DFT results

CaYAgSe3 (C2/m, No. 12); r²SCAN; V/N 24.9 Å^3/atom
Ba2Mn2As2O (C2/m, No. 12); r²SCAN; C44 30.8 GPa; C55 36.2 GPa; C66 34.2 GPa; C15 -1.7 GPa; C25 11.9 GPa; C35 -2.0 GPa